Cd2 Mg1 Te4 Zn1 (Pmm2, orthorhombic) by WC -> conventional cell volume 257.3 Å³, number of atoms in the cell 8
Al1 In1 P1 Sb1 (R3m, rhombohedral) by HISS -> conventional cell volume (hexagonal axes) 647.5 Å³, number of formula units Z 6, volume per atom 26.98 Å³
In2 P1 Sb1 (Cm, monoclinic) by SevenNet-l3i5 (machine-learned potential) -> conventional cell volume 500.3 Å³, number of formula units Z 4
SrMg2FeH8 (P-3m1) by PBEsol -> conventional cell volume (Z = 1) 111.3 Å³, volume per atom 9.277 Å³